DFT results

Crystal & Space group & Method & Result \\
\hline
Rb$_{3}$Y$_{2}$ScS$_{6}$ & C2/m, monoclinic & r2SCAN+rVV10 & Bader partial charge averaged over Rb sites 0.79 e; Bader partial charge averaged over Y sites 2.03 e; Bader partial charge averaged over Sc sites 1.91 e; Bader partial charge averaged over S sites -1.39 e \\
Ba$_{2}$(NO$_{3}$)(OH)$_{3}$ & P-62m, hexagonal & r2SCAN meta-GGA & Bader partial charge averaged over Ba sites 1.63 e; Bader partial charge averaged over N sites 0.89 e; Bader partial charge averaged over H sites 0.53 e; Bader partial charge averaged over O sites -0.96 e \\
Hg$_{6}$Ge$_{2}$O$_{7}$ & C2/m, monoclinic & r2SCAN meta-GGA & Bader partial charge averaged over Hg sites 0.58 e; Bader partial charge averaged over Ge sites 2.47 e; Bader partial charge averaged over O sites -1.20 e \\
Ba$_{2}$LaMoO$_{6}$ & P2$_{1}$/c, monoclinic & r2SCAN+U & Bader partial charge averaged over Ba sites 1.58 e; Bader partial charge averaged over La sites 2.08 e; Bader partial charge averaged over Mo sites 2.67 e; Bader partial charge averaged over O sites -1.32 e \\
SrAgAs & P-62m, hexagonal & r2SCAN meta-GGA & Bader partial charge averaged over Sr sites 1.39 e; Bader partial charge averaged over Ag sites -0.11 e; Bader partial charge averaged over As sites -1.28 e \\
MnPtZn & Imm2, orthorhombic & r2SCAN meta-GGA & Bader partial charge averaged over Mn sites 0.82 e; Bader partial charge averaged over Pt sites -1.10 e; Bader partial charge averaged over Zn sites 0.28 e \\
CaAg$_{8}$Bi$_{3}$ & P3m1, trigonal & r2SCAN meta-GGA & Bader partial charge averaged over Ca sites 1.42 e; Bader partial charge averaged over Ag sites -0.18 e; Bader partial charge averaged over Bi sites 0.00 e \\
InGaSiF$_{6}$ & P3m1, trigonal & r2SCAN meta-GGA & Bader partial charge averaged over In sites 0.98 e; Bader partial charge averaged over Ga sites 0.91 e; Bader partial charge averaged over Si sites 3.41 e; Bader partial charge averaged over F sites -0.88 e \\
ScCo$_{2}$As$_{2}$ & P4/nmm, tetragonal & r2SCAN meta-GGA & Bader partial charge averaged over Sc sites 1.62 e; Bader partial charge averaged over Co sites -0.21 e; Bader partial charge averaged over As sites -0.61 e \\
C$_{20}$H$_{26}$N$_{4}$NiO$_{8}$ & P-1, triclinic & r2SCAN+rVV10 & Bader partial charge averaged over N sites -1.01 e; Bader partial charge averaged over H sites 0.16 e; Bader partial charge averaged over Ni sites 1.06 e; Bader partial charge averaged over C sites 0.39 e; Bader partial charge averaged over O sites -1.11 e \\
FeRh$_{3}$Ir & P2$_{1}$/m, monoclinic & r2SCAN meta-GGA & Bader partial charge averaged over Fe sites 0.77 e; Bader partial charge averaged over Rh sites -0.15 e; Bader partial charge averaged over Ir sites -0.32 e \\
CaLa4Cu6S10 & P-1 & r2SCAN meta-GGA & Bader partial charge averaged over Ca sites 1.47 e; Bader partial charge averaged over La sites 1.89 e; Bader partial charge averaged over Cu sites 0.46 e; Bader partial charge averaged over S sites -1.18 e \\
Ti$_{2}$IrAl$_{3}$ & P6$_{3}$/mmc, hexagonal & r2SCAN meta-GGA & Bader partial charge averaged over Ti sites 1.20 e; Bader partial charge averaged over Ir sites -4.63 e \\
YRh$_{3}$Ge$_{2}$ & Imma, orthorhombic & r2SCAN meta-GGA & Bader partial charge averaged over Y sites 1.82 e; Bader partial charge averaged over Rh sites -0.71 e; Bader partial charge averaged over Ge sites 0.15 e \\
TaHSeS & R3m, rhombohedral & r2SCAN+rVV10 & Bader partial charge averaged over Ta sites 1.97 e; Bader partial charge averaged over H sites -0.47 e; Bader partial charge averaged over Se sites -0.65 e; Bader partial charge averaged over S sites -0.86 e \\
CaLaAg$_{4}$Si$_{4}$ & P4/mmm, tetragonal & r2SCAN meta-GGA & Bader partial charge averaged over Ca sites 1.43 e; Bader partial charge averaged over La sites 1.53 e; Bader partial charge averaged over Ag sites -0.35 e; Bader partial charge averaged over Si sites -0.39 e \\
Y$_{2}$CuFeO$_{6}$ & P2$_{1}$/c, monoclinic & r2SCAN+U & Bader partial charge averaged over Y sites 2.25 e; Bader partial charge averaged over Cu sites 1.21 e; Bader partial charge averaged over Fe sites 1.92 e; Bader partial charge averaged over O sites -1.27 e \\
C$_{7}$H$_{7}$NO$_{3}$ & P-1, triclinic & r2SCAN+rVV10 & Bader partial charge averaged over C sites 0.55 e; Bader partial charge averaged over H sites 0.16 e; Bader partial charge averaged over O sites -1.20 e; Bader partial charge averaged over N sites -1.35 e \\
Ac$_{4}$RhIr$_{2}$ & C2/m, monoclinic & r2SCAN meta-GGA & Bader partial charge averaged over Ac sites 1.36 e; Bader partial charge averaged over Rh sites -1.42 e; Bader partial charge averaged over Ir sites -2.00 e \\
Sc$_{4}$Pd$_{2}$ZnAl & R-3m, rhombohedral & r2SCAN meta-GGA & Bader partial charge averaged over Sc sites 1.52 e; Bader partial charge averaged over Pd sites -1.95 e; Bader partial charge averaged over Zn sites -1.25 e; Bader partial charge averaged over Al sites -0.91 e \\
Ti$_{5}$Fe$_{4}$Au & P4/mmm, tetragonal & r2SCAN meta-GGA & Bader partial charge averaged over Ti sites 1.24 e; Bader partial charge averaged over Fe sites -1.23 e; Bader partial charge averaged over Au sites -1.27 e \\
Y$_{3}$InP & Pnma, orthorhombic & r2SCAN+rVV10 & Bader partial charge averaged over Y sites 1.46 e; Bader partial charge averaged over In sites -2.21 e; Bader partial charge averaged over P sites -2.17 e \\
Zr$_{2}$Fe$_{3}$Ru & P6$_{3}$/mmc, hexagonal & r2SCAN meta-GGA & Bader partial charge averaged over Zr sites 1.40 e; Bader partial charge averaged over Fe sites -0.44 e; Bader partial charge averaged over Ru sites -1.48 e \\
Ba$_{2}$AgSe$_{3}$ & Cmcm, orthorhombic & r2SCAN+rVV10 & Bader partial charge averaged over Ag sites 0.17 e; Bader partial charge averaged over Ba sites 1.44 e; Bader partial charge averaged over Se sites -1.02 e \\
Mg$_{4}$MnAu$_{5}$ & P4/mmm, tetragonal & r2SCAN meta-GGA & Bader partial charge averaged over Mg sites 1.62 e; Bader partial charge averaged over Mn sites 0.97 e; Bader partial charge averaged over Au sites -1.49 e \\
Ba$_{2}$GaGe & P2$_{1}$/m, monoclinic & r2SCAN meta-GGA & Bader partial charge averaged over Ba sites 1.14 e; Bader partial charge averaged over Ga sites -0.85 e; Bader partial charge averaged over Ge sites -1.43 e \\
Ca$_{2}$ZnGa & Fm-3m, cubic & r2SCAN meta-GGA & Bader partial charge averaged over Ca sites 1.30 e; Bader partial charge averaged over Zn sites -1.04 e; Bader partial charge averaged over Ga sites -1.56 e \\
LaMg$_{3}$Pd$_{2}$ & C2/m, monoclinic & r2SCAN meta-GGA & Bader partial charge averaged over La sites 1.46 e; Bader partial charge averaged over Mg sites 1.34 e; Bader partial charge averaged over Pd sites -2.74 e \\
LaMg$_{3}$As$_{3}$ & P6$_{3}$/mmc, hexagonal & r2SCAN+rVV10 & Bader partial charge averaged over La sites 1.68 e; Bader partial charge averaged over Mg sites 1.60 e; Bader partial charge averaged over As sites -2.16 e \\
ScRh$_{4}$CuGa$_{2}$ & P4/mmm, tetragonal & r2SCAN meta-GGA & Bader partial charge averaged over Sc sites 1.58 e; Bader partial charge averaged over Rh sites -0.68 e; Bader partial charge averaged over Cu sites 0.20 e; Bader partial charge averaged over Ga sites 0.48 e \\
Ag$_{2}$SiF$_{7}$ & C2/c, monoclinic & r2SCAN+rVV10 & Bader partial charge averaged over Ag sites 1.08 e; Bader partial charge averaged over Si sites 3.42 e; Bader partial charge averaged over F sites -0.80 e \\
Hf$_{3}$TaRu$_{2}$ & P4/mmm, tetragonal & r2SCAN meta-GGA & Bader partial charge averaged over Hf sites 1.32 e; Bader partial charge averaged over Ta sites -0.75 e; Bader partial charge averaged over Ru sites -1.61 e \\